DFT results

Q: What does DFT-PBEsol give for cubic cobalt sulfide CoS2 [Pa-3]?
A: The unit cell volume is 157.0 Å³ and the number of atoms in the cell is 12.

Task: estimate the r2SCAN+rVV10 result for tetragonal lanthanum gold chloride La4AuCl3 [I4/mmm].
Answer: unit cell volume 424.0 Å³, number of formula units Z 2 and volume per atom 26.50 Å³

Q: What does DFT-r2SCAN give for cubic strontium silver fluoride SrAg4F12 [Im-3m]?
A: The unit cell volume is 581.1 Å³ and the number of formula units Z is 2.

Q: What does r2SCAN+rVV10 give for triclinic potassium iron iodide KFeI4 [P-1]?
A: The unit cell volume is 522.0 Å³, the number of formula units Z is 2 and the volume per atom is 43.50 Å³.

Task: estimate the DFT-PBEsol result for hexagonal Mn-Pt-Al compound MnPtAl [P63/mmc].
Answer: unit cell volume (Z = 2) 84.45 Å³

Q: What does DFT-r2SCAN give for hexagonal Sr-Ga compound SrGa2 [P6/mmm]?
A: The unit cell volume (Z = 1) is 77.07 Å³.

Q: What does r2SCAN+rVV10 give for CrO3 [C2/m]?
A: The unit cell volume (Z = 8) is 380.2 Å³ and the volume per atom is 11.88 Å³.

Task: estimate the DFT-r2SCAN result for monoclinic nickel zirconium telluride NiZr2Te4 [C2/m].
Answer: unit cell volume (14 atoms) 354.5 Å³ and volume per atom 25.32 Å³

Q: What does MACE-MPA-0 (machine-learned potential) give for triclinic zinc vanadium oxide Zn3V2O8 [P-1]?
A: The unit cell volume (13 atoms) is 172.5 Å³.

Task: estimate the HSE06+D3 result for trigonal Zr2TiS4Se2 [P3m1].
Answer: unit cell volume (Z = 1) 206.2 Å³ and volume per atom 22.91 Å³

Task: estimate the DFT-r2SCAN result for FrLiHgTe2 [I-4m2].
Answer: unit cell volume 351.6 Å³, number of atoms in the cell 10 and volume per atom 35.16 Å³

Q: What does DFT-HSE06 give for orthorhombic Rh-Pt-Cu-Al compound RhPtCuAl [Pmmm]?
A: The unit cell volume (Z = 1) is 53.24 Å³ and the volume per atom is 13.31 Å³.

Q: What does r2SCAN+rVV10 give for monoclinic BaTeSe2 [Pm]?
A: The unit cell volume (Z = 1) is 125.3 Å³.

Task: estimate the HSE06+D3(BJ) result for ZrTa3Si2Ge2Te4 [Fmm2].
Answer: unit cell volume (48 atoms) 964.5 Å³

Q: What does DFT-r2SCAN give for monoclinic strontium copper phosphide Sr3Cu2P4 [C2/m]?
A: The unit cell volume is 388.6 Å³ and the number of formula units Z is 2.

Q: What does DFT-PBEsol give for orthorhombic MgGa2SiN4 [Pmm2]?
A: The unit cell volume (Z = 1) is 88.60 Å³.